DFT results

Compound & Space group & Method & Result \\
\hline
Hf3Fe2Au & P4/mmm, no. 123 & r2SCAN+SOC & orbital moments (spins along c, Fe) 0.040 μB \\
Mn3Pd4Al & I4/mmm, no. 139 & r2SCAN+SOC & orbital moments (spins along c, Pd) 0.007 μB; orbital moments (spins along a, Pd) 0.006 μB \\
Fe14CoGa & Cmmm, no. 65 & r2SCAN+SOC & orbital moments (spins along c, Co) 0.065 μB; orbital moments (spins along b, Co) 0.063 μB \\
V3Cr2Ni & P4/mmm, no. 123 & r2SCAN+SOC & orbital moments (spins along c, Cr) -0.008 μB \\
MnCo2CuN & P4/mmm, no. 123 & r2SCAN+SOC & orbital moments (spins along a, Cu) 0.008 μB; orbital moments (spins along a, N) 0.002 μB \\
Fe3Si & Pm-3n, no. 223 & r2SCAN+SOC & orbital moments (spins along a, Fe) 0.047 μB; orbital moments (spins along a, Si) 0.003 μB \\
Cr2Pt9Au & P4/mmm, no. 123 & r2SCAN+SOC & orbital moments (spins along c, Cr) 0.096 μB; orbital moments (spins along [110], Cr) 0.107 μB \\
TiPdCuAu & I-4m2, no. 119 & r2SCAN+SOC & orbital moments (spins along c, Ti) -0.010 μB; orbital moments (spins along c, Pd) 0.006 μB; orbital moments (spins along c, Cu) 0.004 μB; orbital moments (spins along c, Au) 0.005 μB; orbital moments (spins along a, Ti) 0.003 μB; orbital moments (spins along a, Pd) 0.005 μB \\
BaFeGe3 & I4mm & r2SCAN+SOC & orbital moments (spins along c, Fe) 0.046 μB \\
CoPd2Al3 & P4/mmm, no. 123 & r2SCAN+SOC & orbital moments (spins along a, Co) 0.037 μB \\
MgFeRh2C & P4/mmm & r2SCAN+SOC & orbital moments (spins along c, C) 0.003 μB; orbital moments (spins along a, C) -0.001 μB \\
ScCrBr6 & P-31c, no. 163 & r2SCAN+SOC & orbital moments (spins along c, Cr) 0.015 μB; orbital moments (spins along [1 −1 0], Cr) 0.015 μB \\
CrMn2Ir5 & Pbam, no. 55 & r2SCAN+SOC & orbital moments (spins along a, Cr) 0.066 μB; orbital moments (spins along a, Mn) 0.072 μB; orbital moments (spins along c, Cr) 0.071 μB; orbital moments (spins along c, Mn) 0.083 μB \\
TlMnVCl6 & C2, no. 5 & r2SCAN+SOC & orbital moments (spins along b, V) -0.036 μB \\
Rb2ClF6 & I4/mmm, no. 139 & r2SCAN+SOC & orbital moments (spins along c, Cl) 0.000 μB; orbital moments (spins along a, Cl) -0.003 μB \\
KCuCl2F & I4/mcm, no. 140 & r2SCAN+SOC & orbital moments (spins along c, Cu) 0.022 μB; orbital moments (spins along a, Cu) 0.056 μB \\